Simulation summary

We ran r2SCAN on the copper manganese tin sulfide Cu2MnSn3S8 (#166) and found that its atomic volume is 20 Å³ per atom. We ran r2SCAN on Li2RhOsO6 (R3) and found that its computed band gap is 0.0 eV. When La2InSi2 (Immm) is calculated with PBEsol, the isotropic aggregate VP is 4.608 km s⁻¹, the transverse sound velocity vt of the polycrystalline aggregate is 2.674 km s⁻¹ and the Debye temperature from elastic constants is 305.2 K. We ran r2SCAN+U on Cl1 Li1 Mo1 O4 V1 (#11) and found that its per-atom electron population of the occupied Cl(3p) states is 5.6 and its occupied Cl 3p band centre relative to the VBM is -4.36 eV. We ran r2SCAN+rVV10 on a-Ta2O5-SiO2-Al2O3-TiO2 (molar ratio 38.1:28.4:11.2:22.4) (remark: a learned potential made the glass) and found that its mean Z*_Al is 3.21 e, its mean Z*_O is -2.22 e, its mean Z*_Si is 3.81 e, its mean Z*_Ta is 5.76 e and its mean Z*_Ti is 4.75 e. When Cu2MnSe4 (Imma) is calculated with r2SCAN, the formation energy is -0.4 eV atom⁻¹. We ran r2SCAN with HSE06 band edges on W replacing Nb in t-LaNbO4 and found that its number of unpaired spins in charge state +1 is 0.00 and its number of unpaired spins in charge state 0 is 1. We ran r2SCAN on CdZn4Se4Te (Cm) (on the lattice of MgZn4Se4Te) (remark: without LO-TO splitting) and found that its maximum zone-center phonon frequency (no LO-TO splitting) is 225 cm-1. We ran r2SCAN+U on FeInIrO6 (P-31c) and found that its distance between the nearest iridium and oxygen atoms is 1.93 Å, its distance between the nearest iron and oxygen atoms is 2.05 Å and its distance between the nearest indium and oxygen atoms is 2.14 Å. When a-Si40Ge28Se19Te13 is calculated with r2SCAN+rVV10 (remark: a learned potential made the glass), the mass per unit volume is 4.087 g/cm3, the Young's modulus E is 52.745 GPa, the average CN is 3.370, the mean nearest-neighbour bond distance is 2.433 Å and the energy of formation from the elements is 0.024 eV atom⁻¹. When Al replacing Cu in L12 AuCu3 (#221) (1 in 24) is calculated with AM05 (remark: doubtful: it includes the strain energy of another functional's geometry), the substitution energy is -0.8 eV. We ran vdW-DF2 on the magnesium zinc chloride MgZn2Cl6 (#12) and found that its conduction-band effective mass is 0.43 m0. When HgCdGe2O6 (C2/c) is calculated with r2SCAN, the conduction-band effective mass is 0.36 m0. We ran r2SCAN on Sc6Si2PSe3 (C2/m) and found that its ρλ figure of merit along the worst transport axis is 38.1 ×10⁻¹⁶ Ω m². We ran r2SCAN, Reuss's bound at 300 K on the titanium niobium carbide TiNb2C3 (#12) and found that its Reuss bulk modulus KR at room temperature (r2SCAN) is 285.3 GPa. We ran r2SCAN+rVV10 shifted to the HSE06 gap on C6H10Cu4I4N8S2 (#2) and found that its n at 589 nm along the indicatrix axis 22° from the crystallographic c axis is 1.98, its n (λ = 589 nm, E at 24° to b) is 2.05 and its RI at 589 nm (vibration direction 8° from a) is 2.13. When the Ca-Pt-Sn compound CaPtSn (#189) is calculated with r2SCAN, the optical reflectivity R at 450 nm is 45 %, the optical reflectivity R at 550 nm is 56 %, the optical reflectivity R at 633 nm is 52 % and the optical reflectivity R at 650 nm is 53 %. When the Ti-Co-Au compound Ti3Co2Au3 (#189) (+2.25% shear strain between [11-20] and [0001]) is calculated with r2SCAN, the average nearest-neighbor distance is 2.564 Å, the d_min(Ti–first shell) is 2.497 Å and the longest Ti–X distance (X = first-shell neighbor) is 2.952 Å. When B1 O3 Rb1 Sr1 (#198) is calculated with an estimate of Ce³⁺'s light (r2SCAN+U ΔSCF and a learned potential's force constants, scaled to measurement), the estimated Eem (Ce³⁺, 5d→4f) is 2.60 eV. We ran r2SCAN+SOC on the Nb-Co-Ni compound Nb2Co2Ni (#71) and found that its local orbital moment on Nb for spin quantisation along the a axis is -0.002 μ_B, its local orbital moment on Co for spin quantisation along the a axis is 0.034 μ_B, its local orbital moment on Ni for spin quantisation along the a axis is 0.019 μ_B, its Nb orbital moment for magnetization along the b axis is -0.003 μ_B, its Co orbital moment for magnetization along the b axis is 0.039 μ_B and its Ni orbital moment for magnetization along the b axis is 0.016 μ_B. We ran r2SCAN on the rubidium protactinium vanadium oxide RbPaV2O7 (#123) and found that its energy above the convex hull is 86 meV per atom, its cohesive energy Ec is 6.22 eV atom⁻¹, its crystal density is 5.99 g/cm3 and its ΔEf with SOC is -2.920 eV atom⁻¹. We ran r2SCAN on the manganese iron germanide MnFe2Ge2 (#51) and found that its ρλ figure of merit along the worst transport axis is 35.9 ×10⁻¹⁶ Ω m². We ran r2SCAN with HSE06 band edges on O on S's site in FeAsS (P21/c) and found that its number of unpaired spins in charge state +2 is 2, its number of unpaired spins in charge state +1 is 1, its number of unpaired spins in charge state 0 is 0.00 and its number of unpaired spins in charge state -1 is 1. When LiMgBeAl2PTe4 (P21) is calculated with r2SCAN, the formation energy is -0.7 eV atom⁻¹.